Calculated properties

Task: estimate the DFT-r2SCAN result for CuGaSiSe4 (space group I-4, no. 82).
Answer: volume 23.3 Å³ per atom

Q: What does DFT-r2SCAN give for CaFeN3 (space group Cmcm, no. 63) (remark: has imaginary modes; may be too low, without LO-TO splitting)?
A: The highest phonon frequency is 1617 cm-1.

Q: What does r²SCAN+rVV10 give for CePaSe3 (space group Pnma, no. 62)?
A: The cohesive energy is 5.76 eV/atom and the density is 7.72 g/cm³.

Q: What does DFT-PBEsol give for Mo3Pd (space group Pm-3n, no. 223)?
A: The Poisson's ratio (Hill average) is 0.352, the longitudinal speed of sound in a polycrystal is 5.981 km/s, the transverse speed of sound in a polycrystal is 2.860 km/s and the elastic Debye temperature is 387.4 K.

Q: What does DFT-r2SCAN give for HfTiIr2 (space group Cmcm, no. 63)?
A: The nearest neighbours (Ti–Ir) is 2.66 Å and the nearest neighbours (Hf–Ir) is 2.76 Å.

Task: estimate the DFT-HSE06 result for Rb2Zn2Si8O19 (space group C2, no. 5).
Answer: calculated band gap 6.22 eV

Q: What does DFT-r2SCAN give for Ca3Ga2 (space group Immm, no. 71)?
A: The interband ε2 (3 eV) is 5.3 and the interband ε2 (5 eV) is 5.6.

Task: estimate the DFT-HSE06 result for BaAs (space group C2/m).
Answer: calculated least direct gap 0.47 eV, calculated band gap with spin-orbit coupling 0.43 eV and calculated least direct gap with spin-orbit coupling 0.47 eV